Calculated properties

We ran r²SCAN+rVV10 on rhombohedral trinickel diselenide (01-12) on top of orthorhombic Y4C5 (110) and found that its work of separation is 1.72 J/m², its shortest distance across is 1.78 Å and its contact potential is 1.31 eV.